First-principles data

BaPdP (P-6m2) by AM05 → unit cell volume 71.25 Å³, number of atoms in the cell 3
BaZn2Al2Ga3 (Cm) by PET-MAD-S 1.6 (machine-learned potential) → volume of the conventional unit cell 319.3 Å³, number of formula units Z 2
CaLaPd2Ga2 (P-3m1) by DFT-r2SCAN → cell volume (Z = 1) 132.1 Å³, volume per atom 22.01 Å³
chalcopyrite magnesium germanium phosphide by DFT-r2SCAN → unit cell volume (Z = 4) 351.8 Å³, volume per atom 21.99 Å³